Simulation summary

compound & space group & case & theory & remark & result \\
\hline
rhombohedral Sn2HgSe3 & R3m & - & HSE06 & - & theoretical minimum direct band gap 0.59 eV \\
m-lanthanum niobate & - & - & r2SCAN+SOC & - & magnitude of the valence-band spin splitting 0.00 meV; k-linear spin-splitting coefficient of the valence band 0.00 eV Å; SOC-induced conduction-band spin splitting 0.00 meV; conduction-band spin-splitting coefficient α 0.00 eV Å \\
amorphous Sn54Zn46 oxide & - & - & r2SCAN+rVV10 & a learned potential made the glass & harmonic lattice specific heat C_V at 500 K 0.481 J g⁻¹ K⁻¹; harmonic lattice specific heat C_V at 600 K 0.496 J g⁻¹ K⁻¹ \\
Al2O3(100) [C2/m] on a BaTiO3(100) [P4mm] substrate & - & - & r2SCAN+rVV10 with HSE06 band edges & - & VBM of Al2O3 relative to BaTiO3 0.0403 eV; CBM of Al2O3 relative to BaTiO3 3.39 eV \\
rhombohedral vanadium(III) fluoride & R-3c & - & r2SCAN+U & - & magnetic moment 0.50 μB/atom \\
B2 ZnSm & - & - & r²SCAN & - & modulus of hydrostatic compression 56.6 GPa \\
cubic Mo3V & Fm-3m & - & r²SCAN & - & wavenumber of the most intense Raman band 224 cm^-1 \\
tetragonal AuPt5La8 & I-4 & - & r²SCAN & - & gold 5d occupation number per atom 9.5; Au 5d-band center vs. E_F (occupied states) -5.24 eV \\
trigonal AuGeAs & P3m1 & - & RPA@r2SCAN & - & formation enthalpy 0.19 eV atom⁻¹ \\
cubic Rh6La4O19 & I23 & - & r²SCAN & - & magnetisation μ_0M 0.26 T; spin polarization at the Fermi level -85 % \\
tetragonal Ga3CuP2Se2 & P-4m2 & T = 600 K & r²SCAN & - & frequency at 50% cumulative lattice thermal conductivity 39 cm^-1; frequency at 90% cumulative lattice thermal conductivity 107 cm^-1 \\
tetragonal Mn3O2F4 & P4_2/mnm & - & r2SCAN+U & - & C11 110 GPa; C12 89.1 GPa; C13 79.6 GPa; C33 286 GPa; C44 41.3 GPa; C66 87.3 GPa \\